Simulation summary

Al2 Th1 [#227]; DFT (r2SCAN); shear modulus G: 58.2 GPa; Young's modulus E: 142 GPa; Poisson ratio (ν): 0.22; density: 7.32 g/cm³; inverse volume compressibility: 85.5 GPa; universal elastic anisotropy (A<sub>U</sub>): 0.24; vs experiment: Al2 Th1 (AlB2 type, P6/mmm): density 6.84 g/cm³ (powder, experimental density)
Sc5CoRh4 [P4/mmm]; DFT (r2SCAN); shear modulus G: 66.4 GPa; Young's modulus E: 172 GPa; Poisson ratio (ν): 0.29; density: 7.07 g/cm³; inverse volume compressibility: 139 GPa; universal elastic anisotropy (A<sub>U</sub>): 0.10
Pd1 Sn2 Yb1 [#63]; DFT (r2SCAN); shear modulus G: 27.5 GPa; Young's modulus E: 73.5 GPa; Poisson ratio (ν): 0.34; density: 9.46 g/cm³; inverse volume compressibility: 73.2 GPa; universal elastic anisotropy (A<sub>U</sub>): 1.4
B1 Sc2 Se1 Si1 [#187]; DFT (r2SCAN); shear modulus G: 89 GPa; Young's modulus E: 215 GPa
Ge2 La2 Y1 [#127]; DFT (r2SCAN); shear modulus G: 37.9 GPa; Young's modulus E: 94.7 GPa; Poisson ratio (ν): 0.25; density: 6.06 g/cm³; inverse volume compressibility: 62.9 GPa; universal elastic anisotropy (A<sub>U</sub>): 0.08
Al1 In1 Na2 Sn4 [#4]; DFT (r2SCAN); shear modulus G: 23 GPa; Young's modulus E: 57 GPa
Bi2NiTcO6 [R3]; r2SCAN+rVV10; shear modulus G: 53 GPa; Young's modulus E: 141 GPa
CaNiGa3Ge [I4mm]; DFT (r2SCAN); shear modulus G: 43.5 GPa; Young's modulus E: 110 GPa; Poisson ratio (ν): 0.27; density: 6.01 g/cm³; inverse volume compressibility: 78.1 GPa; universal elastic anisotropy (A<sub>U</sub>): 0.17
C<sub>20</sub>H<sub>10</sub>La<sub>2</sub>O<sub>18</sub> [#2]; r2SCAN+rVV10; shear modulus G: 17.7 GPa; Young's modulus E: 47.0 GPa; Poisson ratio (ν): 0.33; density: 2.52 g/cm³; inverse volume compressibility: 39.0 GPa; universal elastic anisotropy (A<sub>U</sub>): 6.2
Fe3 Ru1 V4 [#123]; DFT (r2SCAN); shear modulus G: 84.7 GPa; Young's modulus E: 216 GPa; Poisson ratio (ν): 0.27; density: 7.75 g/cm³; inverse volume compressibility: 158 GPa; universal elastic anisotropy (A<sub>U</sub>): 0.08
orthorhombic BiVO<sub>4</sub>; DFT (r2SCAN); shear modulus G: 37 GPa; Young's modulus E: 97 GPa
LaMg2Ag [Cmcm]; DFT (r2SCAN); shear modulus G: 23.8 GPa; Young's modulus E: 61.3 GPa; Poisson ratio (ν): 0.29; density: 4.84 g/cm³; inverse volume compressibility: 47.5 GPa; universal elastic anisotropy (A<sub>U</sub>): 0.74
Ge2 Ni3 Pd3 Si1 [#189]; DFT (r2SCAN); shear modulus G: 61.9 GPa; Young's modulus E: 167 GPa; Poisson ratio (ν): 0.35; density: 9.45 g/cm³; inverse volume compressibility: 186 GPa; universal elastic anisotropy (A<sub>U</sub>): 0.89
BaSiAs2 [I-42d]; r2SCAN+rVV10; shear modulus G: 27.3 GPa; Young's modulus E: 69.6 GPa; Poisson ratio (ν): 0.27; density: 4.90 g/cm³; inverse volume compressibility: 47.3 GPa; universal elastic anisotropy (A<sub>U</sub>): 0.45
Co2Ge3S8 [P-4]; DFT (r2SCAN); shear modulus G: 23 GPa; Young's modulus E: 58 GPa
Au1 I6 Na1 [#2]; r2SCAN+rVV10; shear modulus G: 4.5 GPa; Young's modulus E: 11.7 GPa; Poisson ratio (ν): 0.29; density: 5.03 g/cm³; inverse volume compressibility: 6.9 GPa; universal elastic anisotropy (A<sub>U</sub>): 6.9
Pt1 Rh1 Ta1 Zn1 [#119]; DFT (r2SCAN); shear modulus G: 86.0 GPa; Young's modulus E: 231 GPa; Poisson ratio (ν): 0.34; density: 15.2 g/cm³; inverse volume compressibility: 241 GPa; universal elastic anisotropy (A<sub>U</sub>): 1.7
Ge2 S2 Te1 [#9]; r2SCAN+rVV10; shear modulus G: 4.6 GPa; Young's modulus E: 11.5 GPa; Poisson ratio (ν): 0.24; density: 3.44 g/cm³; inverse volume compressibility: 4.9 GPa; universal elastic anisotropy (A<sub>U</sub>): 14
Mg5 Pd2 Sc4 [#10]; DFT (r2SCAN); shear modulus G: 22.2 GPa; Young's modulus E: 58.4 GPa; Poisson ratio (ν): 0.32; density: 3.51 g/cm³; inverse volume compressibility: 51.7 GPa; universal elastic anisotropy (A<sub>U</sub>): 0.91
Ag1 Ba1 Cr2 O8 [#2]; DFT (r2SCAN); shear modulus G: 23.0 GPa; Young's modulus E: 59.7 GPa; Poisson ratio (ν): 0.30; density: 4.66 g/cm³; inverse volume compressibility: 46.3 GPa; universal elastic anisotropy (A<sub>U</sub>): 1.7
Ga2 Pt2 Rh1 Sn1 Y3 [#38]; DFT (r2SCAN); shear modulus G: 41.3 GPa; Young's modulus E: 111 GPa; Poisson ratio (ν): 0.34; density: 9.37 g/cm³; inverse volume compressibility: 116 GPa; universal elastic anisotropy (A<sub>U</sub>): 0.61
Ba3NiO4 [R-3]; r2SCAN+U; shear modulus G: 34 GPa; Young's modulus E: 90 GPa
Na4GaVO4 [R-3m]; r2SCAN+U; shear modulus G: 20 GPa; Young's modulus E: 54 GPa
Cu1 S1 Se2 Y4 [#10]; DFT (r2SCAN); shear modulus G: 39.9 GPa; Young's modulus E: 102 GPa; Poisson ratio (ν): 0.28; density: 5.45 g/cm³; inverse volume compressibility: 76.8 GPa; universal elastic anisotropy (A<sub>U</sub>): 1.0